Calculated properties

PBEsol run on Ti2Rh3Cu (P-3m1), neutral Cu vacancy, 36-atom cell finished: density of states within about 0.4 eV of the Fermi energy = 0.436 states/eV per atom
r²SCAN run on La2Pd2Pb (No. 127) finished: wavelength at the reflectance minimum = 530 nm, dip reflectivity R_dip = 43 %